Computed values

pyrite-type IrO2 by r2SCAN → reflectance trough wavelength 500 nm, reflectivity at the bottom of the spectral dip 15 %
Sc6Ni5Ir (Cmmm) by r2SCAN → reflectance trough wavelength 530 nm, reflectivity at the bottom of the spectral dip 31 %
YAgPb (P-62m) by r2SCAN → reflectance trough wavelength 670 nm, reflectivity at the bottom of the spectral dip 49 %
Y5Se6 (C2/m) by r²SCAN+rVV10 → reflectance trough wavelength 570 nm, reflectivity at the bottom of the spectral dip 4 %
ScTi2Co2 (I4/mmm) by r2SCAN → reflectance trough wavelength 480 nm, reflectivity at the bottom of the spectral dip 50 %
La3RuAg2 (Immm) by r2SCAN → reflectance trough wavelength 510 nm, reflectivity at the bottom of the spectral dip 48 %
MgZn10In (Pmmm) by r2SCAN → reflectance trough wavelength 620 nm, reflectivity at the bottom of the spectral dip 80 %
Zr2PdPt (Amm2) by r2SCAN → reflectance trough wavelength 400 nm, reflectivity at the bottom of the spectral dip 41 %
Sc4Ni2RuGa (R-3m) by r2SCAN → reflectance trough wavelength 640 nm, reflectivity at the bottom of the spectral dip 38 %
ZrNi2Ga5 (I4/mmm) by r2SCAN → reflectance trough wavelength 400 nm, reflectivity at the bottom of the spectral dip 49 %
Zr6ZnIn5 (Cmmm) by r2SCAN → reflectance trough wavelength 530 nm, reflectivity at the bottom of the spectral dip 44 %
BiPt2O4 (I41/a) by r2SCAN → reflectance trough wavelength 720 nm, reflectivity at the bottom of the spectral dip 17 %